Computed values

Task: estimate the r2SCAN+U result for La5FeRe3O16 (P-1).
Answer: electric field gradient Vzz at Fe 16.0 ×10²¹ V/m² and electric field gradient asymmetry η at the iron nucleus 0.12

Q: What does r2SCAN+rVV10 give for LiTlIBr (P63mc)?
A: The E_above_hull is 98 meV per atom, the atomisation energy per atom is 2.86 eV per atom, the D_calc is 5.01 g/cc and the formation energy E_f calculated with spin–orbit coupling (SOC) is -1.085 eV per atom.

Task: estimate the r2SCAN+rVV10 result for TiAl(101) on YPO4(100) (zircon structure) (remark: this method failed its lab check).
Answer: W_sep 0.98 J/m2, adhesion work (no more than twice the surface energy of the metal) 0.98 J/m2 and θc 122 deg

Q: What does DFT (r2SCAN) give for CsBaErO3 (Cmcm) (remark: 4f levels left out)?
A: The E_above_hull is 0.0 meV per atom and the D_calc is 6.20 g/cc.

Task: estimate the r2SCAN with HSE06 band edges result for Bi vacancy in BaBi2O6 (P-31m) (in equilibrium with the phases into which the crystal would decompose).
Answer: ΔHf (EF = E_VBM + Eg/2) 2.67 eV

Q: What does r2SCAN+rVV10 with HSE06 band edges give for P on Se's site in RbAgSe4 (P212121) (site 4a at 0.14 0.36 0.82)?
A: The number of unpaired electrons per defect of charge +1 is 0.00, the number of unpaired electrons per defect of charge 0 is 1 and the number of unpaired electrons per defect of charge -1 is 0.00.

Task: estimate the SevenNet-l3i5 (machine-learned potential) result for Sr2Co2GaGe (P4mm) (on the lattice of Sr2Ir2GaGe) (remark: doubtful: it relaxed to a cell whose proportions differ from the given one's by over 8%).
Answer: lowest zone-center optical phonon frequency (negative if imaginary) 51.89 cm^-1

Q: What does SevenNet-l3i5 (machine-learned potential) give for BaSrBi2NiTe2O12 (R3)?
A: The S-wave velocity of the polycrystalline material is 2.411 km s⁻¹ and the θD^el is 333.4 K.

Task: estimate the r2SCAN with HSE06 band edges result for Li on the Sr site (LiSr) in Sr3Al2P4 (C2/c) (Wyckoff 4e, fractional coordinates (0, 0.1, 0.25), defect formation energy minimized over allowed chemical potentials).
Answer: ΔHf (EF = E_VBM + Eg/2) 0.57 eV

Q: What does HSEsol give for cadmium silicon diphosphide (Pna21)?
A: The cell volume per atom is 20.8 Å³/atom.

Q: What does DFT (r2SCAN) give for TiTa5Mo6 (Immm)?
A: The calculated band gap with SOC is 0.00 eV.

Task: estimate the r2SCAN+rVV10 result for C12H16Cl4N2O6Pd (P-1).
Answer: E_above_hull 150 meV per atom, atomisation energy per atom 4.58 eV per atom and D_calc 2.01 g/cc